Calculated properties

1. NaCuF3 (Pnma): r²SCAN (remark: doubtful: two programs disagree under PBEsol; other calculations of this phase find no net moment) net magnetic moment 1.0 μB per formula unit
2. FeSbO₄ (iron(III) antimonate) (F222, orthorhombic): r²SCAN net magnetic moment 0.00 μB per formula unit
3. Fe₂PtNi (P4/mmm, tetragonal): PBEsol net magnetic moment 6.56 μB per formula unit
4. Co3NiRu4 (Im-3m): mBEEF (remark: another spin order may be lower) net magnetic moment 7.51 μB per formula unit
5. RaNpN2 (R-3m): r²SCAN net magnetic moment 0.00 μB per formula unit
6. RaAl₂Te₄ (P4/nbm, tetragonal): r²SCAN+rVV10 net magnetic moment 0.00 μB per formula unit
7. La₂FeAlO₆ (P4/mmm, tetragonal): PBEsol (remark: doubtful; another spin order may be lower) net magnetic moment 2.47 μB per formula unit
8. RaHfF₆ (R-3, rhombohedral): r²SCAN+rVV10 net magnetic moment 0.00 μB per formula unit
9. K₂FeTiO₄ (Pca2₁, orthorhombic): r²SCAN+U net magnetic moment 0.00 μB per formula unit
10. AgMn(CO₃)₂ (P-1, triclinic): r²SCAN+U net magnetic moment 0.00 μB per formula unit
11. Rb3Ag2RhCl9 (P-3m1): r²SCAN+rVV10 net magnetic moment 0.00 μB per formula unit
12. ZnGaAsS (R3m, rhombohedral): HSE06 net magnetic moment 0.00 μB per formula unit
13. FeCo₂Ni₅ (Pm, monoclinic): LAK (remark: another spin order may be lower) net magnetic moment 10.18 μB per formula unit
14. NaAgHgO₂ (I4mm, tetragonal): r²SCAN net magnetic moment 0.00 μB per formula unit
15. Ra₂FePuO₆ (Fm-3m, cubic): r²SCAN+U net magnetic moment 8.0 μB per formula unit
16. TaFeRuAl (P4/nmm, tetragonal): r²SCAN net magnetic moment 0.00 μB per formula unit